Computed values

Compound & Space group & Functional & Result \\
\hline
B1 CdO & - & LDA & unit cell volume (Z = 4) 99.33 Å³ \\
Th$_{2}$KSb$_{3}$ & #164 & r2SCAN+rVV10 & volume of the unit cell (6 atoms) 215.8 Å³ \\